crystal & symmetry & functional & result \\
\hline
Ta3CuC2S2 & R-3m & DFT-r2SCAN & unit-cell volume (hexagonal axes) 313.2 Å³; number of formula units Z 3; volume per atom 13.05 Å³ \\
Sn6Ge5Si & P3m1 & DFT-r2SCAN & cell volume (12 atoms) 343.5 Å³ \\
VSe2 & Pbca & MACE-MPA-0 (machine-learned potential) & cell volume V (24 atoms) 460.8 Å³; volume per atom 19.20 Å³ \\
K2S & Fm-3m & PET-OMat (a learned potential that was trained on PBE), at its own relaxed structure and not DFT's & conventional cell volume 416.9 Å³; number of atoms in the cell 12; volume per atom 34.74 Å³ \\
orthorhombic FeVF4 & Cmmm & r²SCAN+U & unit cell volume (12 atoms) 148.1 Å³ \\
tetragonal barium monoxide (BaO) & P4/nmm & SevenNet-0+D3(BJ) (machine-learned potential) & cell volume V 84.17 Å³; number of atoms in the cell 4 \\
orthorhombic europium(II) tetraborate (EuB4O7) & Pmn2_1 & DFT-r2SCAN & conventional cell volume (Z = 2) 201.4 Å³ \\
monoclinic Ac3Zn2Si4 & C2/m & r²SCAN+rVV10 & unit cell volume 427.0 Å³; number of formula units Z 2 \\